Computed values

Compound; Space group; Theory; Result
Yb3Al5O12; Ia-3d, no. 230; DFT (r2SCAN); "unit cell volume 1691 Å³; number of atoms in the cell 160"
Ga5As4Bi; Imm2, no. 44; DFT (PBEsol); "unit cell volume 485.0 Å³; number of formula units Z 2"